{"compound": "triclinic NbSeO5", "space_group": "P1", "method": "r2SCAN and r2SCAN+rVV10", "remark": "signs depend on the cell's orientation", "r33 [pm/V]": 14.0, "r53 [pm/V]": 12.2, "r43 [pm/V]": 9.56, "r22 [pm/V]": 9.38, "r32 [pm/V]": 8.41, "r31 [pm/V]": 8.02}
{"compound": "melt-quenched amorphous P–Se–S (11 at.% P, 62 at.% Se and 27 at.% S)", "method": "r2SCAN+rVV10", "remark": "a learned potential made the glass; its conductivities tend to be high", "Cahill-Pohl lower limit to the thermal conductivity at 300 K [W/m-K]": 0.25, "high-T Cahill-Watson-Pohl minimum thermal conductivity [W/m-K]": 0.25, "compressional wave velocity [km s⁻¹]": 2.13, "vT [km s⁻¹]": 1.12}